Formula	Symmetry	Method	Remark	B/G	Longitudinal acoustic velocity [km/s]	v_t [km/s]	Mean sound velocity v_m [km/s]	Debye characteristic temperature [K]	Minimum phonon thermal conductivity [W/(m K)]
ScZr7	Immm	DFT (r2SCAN)	metallic, and in good metals electrons carry most of the heat	1.79	4.95	2.80	3.11	324	0.72
Sn₆Te₃SeS₂	C2/m, no. 12	r2SCAN+rVV10	-	1.75	3.84	2.19	2.43	238	0.49
Ce₈Re₁₃B₁₂	R3̄m, no. 166	DFT (r2SCAN)	metallic, and in good metals electrons carry most of the heat	2.59	5.12	2.59	2.90	356	0.97
Sc2Pt6B	R-3m	DFT (r2SCAN)	metallic, and in good metals electrons carry most of the heat	7.48	4.04	1.36	1.55	186	0.61
Tm4Rh7Ge6	Im-3m	DFT (r2SCAN)	metallic, and in good metals electrons carry most of the heat	1.72	5.05	2.89	3.21	374	0.92
Zr₃RhPdAuZn₃	P6̄, no. 174	DFT (r2SCAN)	metallic, and in good metals electrons carry most of the heat	2.80	4.73	2.33	2.61	300	0.78
VFe₄	I4/m, no. 87	DFT (r2SCAN)	metallic, and in good metals electrons carry most of the heat	1.87	6.12	3.42	3.80	495	1.4
CaAuAl₃	I4mm, no. 107	DFT (r2SCAN)	metallic, and in good metals electrons carry most of the heat	2.07	4.99	2.71	3.02	330	0.78
MgAu₇	I4/mmm, no. 139	DFT (r2SCAN)	metallic, and in good metals electrons carry most of the heat	4.86	3.27	1.31	1.49	171	0.49
La7In3	Immm	DFT (r2SCAN)	metallic, and in good metals electrons carry most of the heat	2.17	3.18	1.70	1.90	177	0.36
CaNi₂Zn₁₀	Fmmm, no. 69	DFT (r2SCAN)	metallic, and in good metals electrons carry most of the heat	2.40	4.54	2.35	2.63	321	0.86
Pd₂₀Sb₇	R3̄, no. 148	DFT (r2SCAN)	metallic, and in good metals electrons carry most of the heat	5.08	4.18	1.65	1.87	218	0.64
ZnTeO4	P2/c	DFT (r2SCAN)	-	2.20	6.10	3.25	3.63	483	1.4
Sr₆AgZn	I4/mmm, no. 139	DFT (r2SCAN)	metallic, and in good metals electrons carry most of the heat	1.62	3.05	1.77	1.97	168	0.30
Ca₂CuAuN	P4/mmm, no. 123	DFT (r2SCAN)	metallic, and in good metals electrons carry most of the heat	1.99	4.49	2.46	2.75	310	0.75
Sc₃InO₂	Pmmn, no. 59	DFT (r2SCAN)	metallic, and in good metals electrons carry most of the heat	2.60	5.30	2.67	2.99	340	0.86
La₅GaSe₄	I4/m, no. 87	r2SCAN+rVV10	metallic, and in good metals electrons carry most of the heat	1.84	4.35	2.44	2.72	264	0.55
C₁₁H₁₃CuNO₆	P2₁, no. 4	r2SCAN+rVV10	-	2.21	4.18	2.22	2.48	352	1.1
La2Mo2N5	P4/mmm	DFT (r2SCAN)	metallic, and in good metals electrons carry most of the heat	1.93	6.80	3.77	4.20	524	1.4
In₂Te	Cmcm, no. 63	r2SCAN+rVV10	metallic, and in good metals electrons carry most of the heat	2.10	2.92	1.58	1.76	169	0.35
LuCuSi	P63/mmc	DFT (r2SCAN)	metallic, and in good metals electrons carry most of the heat	1.62	4.76	2.77	3.07	353	0.85
Ta₆CoRu₅	C2/m, no. 12	DFT (r2SCAN)	metallic, and in good metals electrons carry most of the heat	2.93	5.04	2.44	2.74	327	0.89
BaSrCu2As2	P-3m1	DFT (r2SCAN)	-	1.46	4.45	2.66	2.95	306	0.66
MnCoP₂	Pmc2₁, no. 26	DFT (r2SCAN)	metallic, and in good metals electrons carry most of the heat	1.29	7.29	4.50	4.97	652	1.8